Computed values

Se4 Te2 W3 (Cm, monoclinic); DFT-r2SCAN; unit cell volume 430.2 Å³; number of atoms in the cell 18; volume per atom 23.90 Å³
Bi2 Gd1 Th1 (R-3m, rhombohedral); DFT-r2SCAN; unit cell volume (hexagonal axes, Z = 3) 399.7 Å³
Ge3 Mo3 O16 Zn4 (Pmc2₁, orthorhombic); r2SCANh; cell volume (Z = 2) 549.6 Å³
Ti2C (Fd-3m); DFT-PBEsol; unit cell volume (Z = 16) 625.0 Å³
Ca1 Co3 (R-3m, rhombohedral); DFT-r2SCAN; volume of the conventional unit cell (hexagonal axes, Z = 9) 535.7 Å³; volume per atom 14.88 Å³
C3 Mo2 Ti2 (R-3m, rhombohedral); PET-OMat-S (machine-learned potential); volume of the unit cell (hexagonal axes) 241.5 Å³; number of atoms in the cell 21
La4 N2 O3 (C2/m, monoclinic); DFT-HSE06; conventional cell volume 346.4 Å³; number of formula units Z 2
Al3 In2 P4 Sb1 (R3m, rhombohedral); DFT-HSE06; volume of the unit cell (hexagonal axes) 725.7 Å³; number of formula units Z 3
Au1 Hg1 Sn8 (C222, orthorhombic); SevenNet-l3i5 (machine-learned potential); conventional cell volume (20 atoms) 551.3 Å³; volume per atom 27.57 Å³
ordered ZrSb₀.₅P₀.₅ (P6₃/mmc, hexagonal); DFT-r2SCAN; cell volume V (8 atoms) 170.4 Å³; volume per atom 21.30 Å³
Cs7 Cu6 F19 (P2₁/c, monoclinic); DFT-r2SCAN; cell volume V (Z = 2) 1133 Å³
Zn4Se3 (R-3m); r2SCAN+D3(BJ); volume of the unit cell (hexagonal axes, 21 atoms) 397.4 Å³
CsGaO2 (I-42d); DFT-r2SCAN; unit cell volume 284.5 Å³; number of atoms in the cell 16
Bi3SCl7 (P3m1); r2SCAN+rVV10; volume of the unit cell (11 atoms) 329.3 Å³
Al2Si2O7 (C2/m); PBEsol+D3; cell volume V 214.1 Å³; number of formula units Z 2; volume per atom 9.731 Å³
ZrNbRe2 (P4/mmm); DFT-PBEsol; unit-cell volume 66.58 Å³; number of formula units Z 1
Al2 Bi4 Sr3 (C2/c, monoclinic); r2SCAN+rVV10; unit cell volume 1232 Å³; number of formula units Z 4
As1 Ba1 Pt2 (I-42d, tetragonal); DFT-PBEsol; cell volume V (Z = 4) 432.6 Å³
TiW3CN3 (P-6m2); DFT-PBEsol; volume of the conventional unit cell (Z = 1) 79.28 Å³
ordered Ti₀.₅Hf₀.₅Si₂ (F222, orthorhombic); DFT-PBEsol; volume of the conventional unit cell (24 atoms) 356.2 Å³
Ag1 Au1 K2 S2 (Amm2, orthorhombic); HISS; volume of the conventional unit cell 310.0 Å³; number of formula units Z 2
Ga1 Ta1 (Cmcm, orthorhombic); DFT-r2SCAN; volume of the unit cell 129.4 Å³; number of formula units Z 4; volume per atom 16.17 Å³
Co3 Ge3 Pd2 (P3m1, trigonal); DFT-PBEsol; volume of the unit cell (8 atoms) 105.6 Å³; volume per atom 13.20 Å³
Al13 Mg16 (Cm, monoclinic); DFT-r2SCAN; unit cell volume (58 atoms) 1132 Å³
Be1 C1 Ca1 (P4/nmm, tetragonal); r2SCAN+rVV10; volume of the conventional unit cell 85.56 Å³; number of atoms in the cell 6
O2 Ti1 (P3₂21, trigonal); PET-OMAD-S (machine-learned potential); unit cell volume (Z = 3) 176.4 Å³
Au1 Pd2 V1 (P4/mmm, tetragonal); rev-vdW-DF2; cell volume V (4 atoms) 60.22 Å³; volume per atom 15.06 Å³
GdFeO3-type YTiO₃; DFT (LDA); unit cell volume 218.4 Å³; number of atoms in the cell 20; volume per atom 10.92 Å³
Fe1 Ge2 (I4/mcm, tetragonal); DFT-r2SCAN; unit cell volume (12 atoms) 172.5 Å³; volume per atom 14.37 Å³
Ge2SSe (R-3m); DFT-r2SCAN; conventional cell volume (hexagonal axes) 501.3 Å³; number of formula units Z 6
Au1 I1 Rb2 (R3m, rhombohedral); DFT-HSE06; volume of the conventional unit cell (hexagonal axes, 12 atoms) 583.0 Å³
C2 Cr1 Mg1 O10 Sr4 (C2, monoclinic); r2SCAN+U+rVV10; unit cell volume 456.8 Å³; number of formula units Z 2; volume per atom 12.69 Å³